When n-type carriers in O5Sr2Zn3 in #71 is calculated with r²SCAN + spin-orbit coupling (remark: The undoped crystal's own electrons and holes change the coefficient by 10 μV/K or more up to 10¹⁸ per cm³ at 900 K, and the second set's often at heavier doping and lower temperature too. Those values hang on the gap, and on giving electrons and holes the same relaxation time. r2SCAN usually makes a gap too narrow. HSE06 gives these bands a gap of 2.01 eV), the absolute Seebeck coefficient S(T = 600 K) at doping level N = 1e+18 cm⁻³ is -443 uV/K, the absolute Seebeck coefficient S(T = 600 K) at doping level N = 1e+19 cm⁻³ is -250 uV/K and the absolute Seebeck coefficient S(T = 600 K) at doping level N = 1e+20 cm⁻³ is -93 uV/K.
When holes in the valence band of Ca2MoO6Zn in #14 is calculated with r²SCAN + spin-orbit coupling, the absolute Seebeck coefficient S(T = 600 K) at doping level N = 1e+18 cm⁻³ is 844 uV/K, the absolute Seebeck coefficient S(T = 600 K) at doping level N = 1e+19 cm⁻³ is 646 uV/K, the absolute Seebeck coefficient S(T = 600 K) at doping level N = 1e+20 cm⁻³ is 448 uV/K and the absolute Seebeck coefficient S(T = 600 K) at doping level N = 1e+21 cm⁻³ is 253 uV/K.
We ran r²SCAN + spin-orbit coupling on electrons in Ge3As2Te6 in R3m (remark: The undoped crystal's own electrons and holes change the coefficient by 10 μV/K or more up to 10²⁰ per cm³ at 300 K, up to 10²⁰ at 600 K and up to 10²¹ at 900 K, and the second set's often at heavier doping and lower temperature too. Those values, of which some even have their sign reversed, hang on the overlap, and on giving electrons and holes the same relaxation time. r2SCAN can close a real gap. HSE06 gives these bands no gap) and found that its absolute Seebeck coefficient S(T = 600 K) at doping level N = 1e+18 cm⁻³ is 36 uV/K and its absolute Seebeck coefficient S(T = 600 K) at doping level N = 1e+19 cm⁻³ is 34 uV/K.
When electrons in Bi3In5S12 in C2/m is calculated with r²SCAN + spin-orbit coupling, the absolute Seebeck coefficient S(T = 600 K) at doping level N = 1e+18 cm⁻³ is -633 uV/K, the absolute Seebeck coefficient S(T = 600 K) at doping level N = 1e+19 cm⁻³ is -435 uV/K, the absolute Seebeck coefficient S(T = 600 K) at doping level N = 1e+20 cm⁻³ is -240 uV/K and the absolute Seebeck coefficient S(T = 600 K) at doping level N = 1e+21 cm⁻³ is -77 uV/K.
When holes in the valence band of Cr2H6In3O14Rb in #166 is calculated with HSE06 + spin-orbit coupling, the absolute Seebeck coefficient S(T = 600 K) at doping level N = 1e+18 cm⁻³ is 641 uV/K, the absolute Seebeck coefficient S(T = 600 K) at doping level N = 1e+19 cm⁻³ is 442 uV/K, the absolute Seebeck coefficient S(T = 600 K) at doping level N = 1e+20 cm⁻³ is 246 uV/K and the absolute Seebeck coefficient S(T = 600 K) at doping level N = 1e+21 cm⁻³ is 73 uV/K.
We ran HSE06 + spin-orbit coupling on electrons in Pb2HgO2Cl2 in C2/m and found that its absolute Seebeck coefficient S(T = 600 K) at doping level N = 1e+18 cm⁻³ is -539 uV/K, its absolute Seebeck coefficient S(T = 600 K) at doping level N = 1e+19 cm⁻³ is -345 uV/K, its absolute Seebeck coefficient S(T = 600 K) at doping level N = 1e+20 cm⁻³ is -181 uV/K and its absolute Seebeck coefficient S(T = 600 K) at doping level N = 1e+21 cm⁻³ is -79 uV/K.
We ran HSE06 + spin-orbit coupling on holes in the valence band of TiAl3-type Ga3Nb and found that its absolute Seebeck coefficient S(T = 600 K) at doping level N = 1e+18 cm⁻³ is -1 uV/K, its absolute Seebeck coefficient S(T = 600 K) at doping level N = 1e+19 cm⁻³ is -1 uV/K, its absolute Seebeck coefficient S(T = 600 K) at doping level N = 1e+20 cm⁻³ is 1 uV/K and its absolute Seebeck coefficient S(T = 600 K) at doping level N = 1e+21 cm⁻³ is 26 uV/K.
When holes in the valence band of MgS4Ta2 in #44 is calculated with HSE06 + spin-orbit coupling, the absolute Seebeck coefficient S(T = 600 K) at doping level N = 1e+18 cm⁻³ is 306 uV/K, the absolute Seebeck coefficient S(T = 600 K) at doping level N = 1e+19 cm⁻³ is 318 uV/K, the absolute Seebeck coefficient S(T = 600 K) at doping level N = 1e+20 cm⁻³ is 151 uV/K and the absolute Seebeck coefficient S(T = 600 K) at doping level N = 1e+21 cm⁻³ is 57 uV/K.
We ran HSE06 + spin-orbit coupling on holes in Ti2TeSe6 in C2/m and found that its absolute Seebeck coefficient S(T = 600 K) at doping level N = 1e+18 cm⁻³ is 139 uV/K, its absolute Seebeck coefficient S(T = 600 K) at doping level N = 1e+19 cm⁻³ is 300 uV/K, its absolute Seebeck coefficient S(T = 600 K) at doping level N = 1e+20 cm⁻³ is 154 uV/K and its absolute Seebeck coefficient S(T = 600 K) at doping level N = 1e+21 cm⁻³ is 58 uV/K.
We ran r²SCAN + spin-orbit coupling on holes in the valence band of scandium zirconate in #1 (remark: The holes are so heavy that they may hop rather than move in bands, which the calculation assumes) and found that its absolute Seebeck coefficient S(T = 600 K) at doping level N = 1e+18 cm⁻³ is 782 uV/K, its absolute Seebeck coefficient S(T = 600 K) at doping level N = 1e+19 cm⁻³ is 584 uV/K, its absolute Seebeck coefficient S(T = 600 K) at doping level N = 1e+20 cm⁻³ is 386 uV/K and its absolute Seebeck coefficient S(T = 600 K) at doping level N = 1e+21 cm⁻³ is 187 uV/K.
When electrons in CsB3H8 in Cmcm is calculated with r²SCAN + spin-orbit coupling, the absolute Seebeck coefficient S(T = 600 K) at doping level N = 1e+18 cm⁻³ is -692 uV/K, the absolute Seebeck coefficient S(T = 600 K) at doping level N = 1e+19 cm⁻³ is -495 uV/K, the absolute Seebeck coefficient S(T = 600 K) at doping level N = 1e+20 cm⁻³ is -308 uV/K and the absolute Seebeck coefficient S(T = 600 K) at doping level N = 1e+21 cm⁻³ is -162 uV/K.
We ran HSE06 + spin-orbit coupling on holes in the valence band of gallium monophosphide and found that its absolute Seebeck coefficient S(T = 600 K) at doping level N = 1e+18 cm⁻³ is 616 uV/K, its absolute Seebeck coefficient S(T = 600 K) at doping level N = 1e+19 cm⁻³ is 419 uV/K, its absolute Seebeck coefficient S(T = 600 K) at doping level N = 1e+20 cm⁻³ is 231 uV/K and its absolute Seebeck coefficient S(T = 600 K) at doping level N = 1e+21 cm⁻³ is 80 uV/K.
When holes in the valence band of scandium sesquitelluride in #11 is calculated with r²SCAN + spin-orbit coupling (remark: The undoped crystal's own electrons and holes change the coefficient by 10 μV/K or more up to 10¹⁸ per cm³ at 300 K, up to 10¹⁹ at 600 K and up to 10²⁰ at 900 K, and the second set's often at heavier doping and lower temperature too. Those values hang on the gap, and on giving electrons and holes the same relaxation time. r2SCAN usually makes a gap too narrow. HSE06 gives these bands a gap of 0.56 eV), the absolute Seebeck coefficient S(T = 600 K) at doping level N = 1e+18 cm⁻³ is 78 uV/K, the absolute Seebeck coefficient S(T = 600 K) at doping level N = 1e+19 cm⁻³ is 183 uV/K and the absolute Seebeck coefficient S(T = 600 K) at doping level N = 1e+20 cm⁻³ is 137 uV/K.
When holes in the valence band of potassium aurate(III) in #47 is calculated with r²SCAN + spin-orbit coupling, the absolute Seebeck coefficient S(T = 600 K) at doping level N = 1e+18 cm⁻³ is 743 uV/K, the absolute Seebeck coefficient S(T = 600 K) at doping level N = 1e+19 cm⁻³ is 545 uV/K, the absolute Seebeck coefficient S(T = 600 K) at doping level N = 1e+20 cm⁻³ is 352 uV/K and the absolute Seebeck coefficient S(T = 600 K) at doping level N = 1e+21 cm⁻³ is 191 uV/K.
When n-type carriers in CuInSSe in #9 is calculated with r²SCAN + spin-orbit coupling (remark: The undoped crystal's own electrons and holes change the coefficient by 10 μV/K or more up to 10¹⁸ per cm³ at 600 K and up to 10¹⁹ at 900 K, and the second set's often at heavier doping and lower temperature too. Those values hang on the gap, and on giving electrons and holes the same relaxation time. r2SCAN usually makes a gap too narrow. HSE06 gives these bands a gap of 1.00 eV), the absolute Seebeck coefficient S(T = 600 K) at doping level N = 1e+18 cm⁻³ is -165 uV/K and the absolute Seebeck coefficient S(T = 600 K) at doping level N = 1e+19 cm⁻³ is -114 uV/K.
When n-type carriers in MgO4RhSc in #74 is calculated with r²SCAN + spin-orbit coupling, the absolute Seebeck coefficient S(T = 600 K) at doping level N = 1e+18 cm⁻³ is -595 uV/K, the absolute Seebeck coefficient S(T = 600 K) at doping level N = 1e+19 cm⁻³ is -400 uV/K, the absolute Seebeck coefficient S(T = 600 K) at doping level N = 1e+20 cm⁻³ is -231 uV/K and the absolute Seebeck coefficient S(T = 600 K) at doping level N = 1e+21 cm⁻³ is -117 uV/K.